Simulation summary

* HfMoGa2 (Pnma): r2SCAN average atomic basin volume of hafnium from Bader analysis 14.6 Å^3, average atomic basin volume of molybdenum from Bader analysis 18.4 Å^3, average atomic basin volume of gallium from Bader analysis 16.8 Å^3
* La₃ZnGaSe₇ (P6₃), substitutional magnesium on the gallium site: r2SCAN+rVV10 with HSE06 band edges (remark: further charges may be stable) number of unpaired spins in charge state 0 1, number of unpaired spins in charge state -1 0.00
* CaSbF₅ (C2/c): r2SCAN Sb 5s orbital occupancy per atom 1.7, occupied Sb 5s band center relative to the valence band maximum -4.84 eV, Sb 5p orbital occupancy per atom 1.1, occupied Sb 5p band center relative to the valence band maximum -3.77 eV, F 2p orbital occupancy per atom 5.7, occupied F 2p band center relative to the valence band maximum -2.90 eV
* VRh₅In₄ (P4/mmm): r2SCAN In 5p orbital occupancy per atom 2.0, barycentre of the filled part of the In 5p band referenced to the Fermi energy -4.16 eV
* Ba₃Sn₂ (I4/mmm): r2SCAN+rVV10 largest atomic magnetic moment 0.08 Bohr magnetons, μ0M 0.05 T, absolute value of the spin polarization at EF 6 %
* Ti₄TaAl₃ (P4/mmm): r2SCAN EFG tensor eigenvalue Vzz for Ti -2.97 ×10²¹ V/m², EFG asymmetry parameter η at the Ti site 0.79, absolute value of the nuclear quadrupole coupling constant of titanium 17.7 MHz, highest-frequency Ti NQR line 3.55 MHz, EFG tensor eigenvalue Vzz for Ta -9.68 ×10²¹ V/m², EFG asymmetry parameter η at the Ta site 0.00
* Cu₂ZnGeS₄(110) on top of SnTe(110): r2SCAN+rVV10 work of separation W_sep 0.53 J m⁻², minimum interfacial distance 2.52 angstrom, interface dipole 0.30 eV
* MgPd3Au4 (C222): r2SCAN 400–700 nm absorption cross section per volume of a sphere in water in the small-particle limit 21 μm²/μm³, 700–1350 nm absorption cross section per volume of a sphere in water in the small-particle limit 5.3 μm²/μm³
* IrAsP (P2₁/c), hole-type charge carriers: HSE06 + spin-orbit coupling maximum power factor per unit relaxation time (PF/τ) at 300 K 14 ×10¹⁰ W/(m K² s), maximum power factor per unit relaxation time (PF/τ) at 600 K 41 ×10¹⁰ W/(m K² s), maximum power factor per unit relaxation time (PF/τ) at 900 K 69 ×10¹⁰ W/(m K² s)
* WTeSe (P-3m1), at 600 K: r2SCAN+rVV10 intragrain lattice thermal conductivity along a for a grain size of 100 nm 11 W/(m K), intragrain lattice thermal conductivity along b for a grain size of 100 nm 11 W/(m K), κL ∥ c (within one 100 nm grain) 0.28 W/(m K)
* strontium nickelate (SrNiO₃) (P6₃mc): r2SCAN+U convex hull distance ΔE_hull 16 meV atom⁻¹, calculated density 5.39 g/cm3
* NiPtZn (Cm): r2SCAN resistivity–mean free path product along the worst axis 13.9 ×10⁻¹⁶ Ω m², transport spin polarisation 57 %
* Y5NiRu4 (P4/mmm): r2SCAN EFG tensor eigenvalue Vzz for Ni -1.16 ×10²¹ V/m², EFG asymmetry parameter η at the Ni site 0.00, absolute value of the nuclear quadrupole coupling constant of nickel 4.56 MHz, highest-frequency Ni NQR line 2.28 MHz
* Y₆LuScO₂ (Fm3̄m): PBEsol mean density of states in a window of roughly ±0.4 eV centred on EF 1.090 states/eV per atom, Voigt–Reuss–Hill shear modulus 29.65 GPa, Young's modulus E in the Hill approximation 78.02 GPa, frequency of the highest optical mode at Γ in the computed cell 315.1 1/cm, enthalpy of mixing ΔH_mix from the Pm3̄m end members Y₃ScO and Y₃LuO 0.727 meV atom⁻¹, Poisson's ratio νH in the Hill approximation 0.316
* (102̄)-oriented SbTe₄ surface (C2/m): r2SCAN+rVV10 (remark: perhaps lowered by a distortion) surface energy per unit area 0.25 J m⁻²
* Hf₃PtAu₂Zn₃ (P6̄2m): r2SCAN (remark: metallic, and in good metals electrons carry most of the heat) Pugh's ratio B/G 3.02, speed of longitudinal sound waves 3.99 km s⁻¹, shear wave velocity 1.91 km s⁻¹, mean sound velocity vm 2.15 km s⁻¹, Debye temperature 246 K, theoretical minimum κL 0.64 W/(m K)